- tetragonal dodecacalcium hepta-aluminate (space group I-4): r2SCANh ΔHf -3.3 eV per atom [experiment: Ca12Al14O33 (I-43d): formation enthalpy = -19414 kJ/mol, or -3.4104 eV/atom (298 K)]
- rhombohedral Sc3VRu4 (space group R-3m): r²SCAN ΔHf -0.6 eV per atom